First-principles data

When Li2PbSiS4 (I-42m, #121) is calculated with r2SCAN shifted to the HSE06 gap, the long-wavelength index of refraction is 2.51, the electronic part of the relative permittivity (εel) is 6.29, the refractive index n (λ = 589 nm) is 2.71, the optical anisotropy Δn in the long-wavelength limit is 0.014, the birefringence at 589 nm is 0.007 and the reciprocal dispersive power is 9.0.